When LaB2C2 (P4/mbm) is calculated with PET-OMAD-S (machine-learned potential), the lowest optical-branch frequency at the BZ center (negative for an imaginary mode) is 105.4 cm^-1, the linear CTE α_avg (300 K) is 2.832 ppm/°C, the overall Grueneisen parameter (T = 300 K) is 0.579, the isobaric heat capacity at 300 K is 74.80 J/(mol K) and the standard entropy at 298.15 K is 70.85 J/(mol K).
We ran DFT (PBEsol) on hcp magnesium (Mg) (P6_3/mmc) and found that its lowest optical-branch frequency at the BZ center (negative for an imaginary mode) is 131.6 cm^-1, its linear CTE α_avg (300 K) is 22.66 ppm/°C, its α⊥c(300 K) is 23.43 ppm/°C, its CTE ∥ c at 300 K is 21.11 ppm/°C, its overall Grueneisen parameter (T = 300 K) is 1.477 and its isobaric heat capacity at 300 K is 24.47 J/(mol K). In the lab, it shows a linear thermal expansion coefficient of 27.1 10⁻⁶/K (hexagonal), a linear thermal expansion coefficient of 27 10⁻⁶/K (hexagonal, in the basal plane, 298 K), a linear thermal expansion coefficient of 25.7 10⁻⁶/K (along c, 298 K), a Grüneisen parameter of 1.46 (at normal volume (V/V0 = 1)) and a heat capacity of 24.79 J/(mol K) (mean specific heat).